{"compound": "PtS₂ (platinum disulfide)", "space_group": "P-3m1", "method": "GFN1-xTB (tight binding)", "unit-cell volume (Z = 1) [Å³]": 48.33}